According to BEEF-vdW, wolframite NiWO₄ (remark: not the ground state) has a unit cell volume (Z = 2) of 132.7 Å³. According to DFT-HSE06, LaInS₂ in No. 166 has a unit cell volume (hexagonal axes) of 349.2 Å³ and a number of formula units Z of 3. According to SevenNet-0+D3(BJ) (machine-learned potential), MgZn₃S₂Se₂ in No. 6 has a unit cell volume of 174.4 Å³ and a number of formula units Z of 1. According to DFT-PBEsol, MgYPdAg in No. 216 has a unit cell volume (16 atoms) of 311.5 Å³.